{"compound": "Sn2SSe3", "space_group": "Pmn21, No. 31", "method": "rVV10", "unit cell volume [Å³]": 315.3, "number of atoms in the cell": 12, "volume per atom [Å³]": 26.27}
{"compound": "Pt3AuY2", "space_group": "P4mm, No. 99", "method": "PBEsol", "volume of the conventional unit cell (Z = 1) [Å³]": 114.3, "volume per atom [Å³]": 19.06}
{"compound": "Ti3Co2Ni", "space_group": "P-3m1", "method": "r2SCAN", "unit-cell volume [Å³]": 160.9, "number of formula units Z": 2}
{"compound": "Bi3Zn2Mg2Na", "space_group": "R-3m, No. 166", "method": "PET-MAD-S 1.6 (machine-learned potential)", "unit cell volume (hexagonal axes, 24 atoms) [Å³]": 674.4}
{"compound": "PbMg2GeO4", "space_group": "Cm, No. 8", "method": "PBEsol", "unit-cell volume (Z = 2) [Å³]": 210.0}
{"compound": "MgTi3Ni4", "space_group": "R-3m", "method": "PBEsol", "volume of the unit cell (hexagonal axes) [Å³]": 318.7, "number of atoms in the cell": 24, "volume per atom [Å³]": 13.28}
{"compound": "ScPd", "space_group": "Pm-3m", "method": "PET-OMAD-S (machine-learned potential)", "volume of the unit cell (2 atoms) [Å³]": 34.81, "volume per atom [Å³]": 17.40}
{"compound": "VTa5C6", "space_group": "C2/m, No. 12", "method": "r2SCAN", "cell volume V (Z = 2) [Å³]": 260.6, "volume per atom [Å³]": 10.86}
{"compound": "Ti2SiC MAX phase", "method": "PET-OMAD-S (machine-learned potential)", "unit-cell volume [Å³]": 100.6, "number of formula units Z": 2, "volume per atom [Å³]": 12.58}
{"compound": "Fe3MnTa4", "space_group": "P4/mmm, No. 123", "method": "r2SCAN", "unit cell volume (Z = 1) [Å³]": 114.4}
{"compound": "chalcopyrite CGSe", "method": "HSE06", "unit cell volume (16 atoms) [Å³]": 354.6}
{"compound": "FeTi5", "space_group": "Cmmm, No. 65", "method": "r2SCAN", "volume of the conventional unit cell [Å³]": 188.0, "number of formula units Z": 2}